{"compound": "lead diselenide", "space_group": "No. 205", "method": "HSE", "calculated E_gap [eV]": 0.92}
{"compound": "GeOTi2", "space_group": "No. 160", "method": "GGA-PBEsol", "density of states N(E) averaged over approximately EF ± 0.2 eV [states/eV per atom]": 0.623, "average band velocity magnitude at EF [10⁵ m/s]": 2.666, "VRH shear modulus G [GPa]": 38.00, "Young's modulus (Voigt–Reuss–Hill average) [GPa]": 106.2, "elastic stiffness c11 [GPa]": 279.8, "elastic stiffness c12 [GPa]": 100.6}
{"compound": "gallium(III) telluride", "space_group": "No. 9", "method": "r2SCAN+rVV10 and r2SCAN", "frequency of the strongest Raman-active phonon [cm^-1]": 113, "percent of the area under the Raman spectrum due to the strongest band": 46, "Raman scattering efficiency S of the strongest mode [×10⁻⁹ per cm per sr]": 19000, "summed Raman efficiency ΣS_i (all peaks) [×10⁻⁹ per cm per sr]": 41000, "average high-frequency dielectric constant ε∞": 9.94}
{"compound": "Ag2CuP4O12", "space_group": "C2/c", "system": "(001) surface, ending in O over O and P", "method": "r²SCAN", "site-projected magnetic moment of the outermost Cu atoms [μB]": 0.72}